DFT results

According to r2SCAN+rVV10, the VS₂/antimonene monolayer junction has a unrelaxed work of separation of 0.308 J/m², a spacing of 3.23 Å, a work function of the contact of 5.67 eV and a change of vacuum level on adding the sheet of -0.808 eV.